compound  symmetry  system  theory  result
Ni3Cu  No. 166  -  r2SCAN  reflectance at 450 nm 58 %; reflectance at 550 nm 64 %; reflectance at 633 nm 68 %; reflectance at 650 nm 69 %
MgPd6Zn5(010)  No. 65  18.4 Å thick film  r2SCAN  mean nearest-neighbour distance 2.626 Å; z_max − z_min of the slab's atomic positions 16.58 Å; shortest interatomic distance 2.592 Å
Fe2Pd6Al  No. 69  -  r2SCAN  stiffness coefficient c44 85.7 GPa; stiffness coefficient c55 39.8 GPa; stiffness coefficient c66 86.2 GPa
ordered In0.2Ga0.8Sb  No. 160  under an applied pressure of 6 GPa  HSE06  calculated direct band gap 0.892 eV